Computed values

Mn$_{3}$Sn intermetallic (Fm$\bar{3}$m) | vdW-DF-cx (remark: not the ground state) | total magnetic moment per formula unit 9.44 μB
TiTaC2 (R-3m) | r²SCAN | total magnetic moment per formula unit 0.00 μB
LiLuTe$_{2}$ (lithium lutetium telluride) (R$\bar{3}$m) | HSE06 | total magnetic moment per formula unit 0.00 μB
NbCoP (niobium cobalt phosphide) (Pnma) | r²SCAN | total magnetic moment per formula unit 0.76 μB